Computed values

| formula | symmetry | method | result |
|---|---|---|---|
| La6CP2S3 | C2/m | r2SCAN+rVV10 | states at the Fermi level per eV per atom of its element (La 5d) 0.48; states at the Fermi level per eV per atom of its element (La 4f) 0.063; states at the Fermi level per eV per atom of its element (C 2p) 0.093; states at the Fermi level per eV per atom of its element (P 3p) 0.066; states at the Fermi level per eV per atom of its element (S 3p) 0.047 |
| Pd8AgBi2 | Immm | DFT (r2SCAN) | states at the Fermi level per eV per atom of its element (Pd 4d) 0.32; states at the Fermi level per eV per atom of its element (Ag 4d) 0.088; states at the Fermi level per eV per atom of its element (Bi 6s) 0.096; states at the Fermi level per eV per atom of its element (Bi 6p) 0.44 |
| Ce3Pt5Si | Imma | DFT (r2SCAN) | states at the Fermi level per eV per atom of its element (Ce 5d) 0.52; states at the Fermi level per eV per atom of its element (Ce 4f) 2.02; states at the Fermi level per eV per atom of its element (Pt 5d) 0.19; states at the Fermi level per eV per atom of its element (Si 3p) 0.29 |
| CrPd6Au5 | Immm | DFT (r2SCAN) | states at the Fermi level per eV per atom of its element (Cr 3d) 1.80; states at the Fermi level per eV per atom of its element (Pd 4d) 0.73; states at the Fermi level per eV per atom of its element (Au 5d) 0.16 |